Simulation summary

| Formula | Space group | Theory | C11 [GPa] | C12 [GPa] | C44 [GPa] |
|---|---|---|---|---|---|
| Y4PdAl | F-43m | r2SCAN | 102 | 42.7 | 26.0 |